Formula & Space group & Functional & Total spin moment [μB per formula unit] \\
\hline
RhSbTeO6 & P21 & r2SCAN+rVV10 & 0.00 \\
orthorhombic B1 Ir2 & Pnnm, orthorhombic & DFT-r2SCAN & 0.00 \\